{"compound": "VS2", "space_group": "R3m", "method": "PBEsol+DMFT", "electronic specific heat coefficient [mJ/(mol K²)]": 11.307}
{"compound": "β-MoGe2", "space_group": "I4/mmm", "method": "PBEsol+DMFT", "electronic specific heat coefficient [mJ/(mol K²)]": 1.299}